r²SCAN+rVV10 run on MoTe2(001) [P21/m] deposited on CuRhO2(10-14) [R-3m] (remark: this method failed a lab check: work of separation) finished: ideal work of separation (W_sep) = 0.49 J m⁻²
r²SCAN+rVV10 run on La8Mg2P3S6 in P2/m, no. 10 finished: magnetic moment = 0.00 Bohr magnetons per atom
r2SCAN run on Na5B2P3O13 in P21, no. 4 finished: me* (⊥ ab) = 0.52 m₀, electron effective mass along b = 0.54 m₀, electron m* (∥ a) = 0.58 m₀
r2SCAN run on Ba3MgTa2O9 in P-3m1, no. 164 finished: conduction-band Fröhlich electron–phonon coupling constant = 2.58, stabilisation energy of the electron polaron = 185 meV, polaron-renormalized electron effective mass = 1.4 m₀, Fröhlich electron-phonon coupling parameter for holes = 3.89, polaronic binding energy of a hole = 285 meV, hole-polaron mass m_pol = 5.0 m₀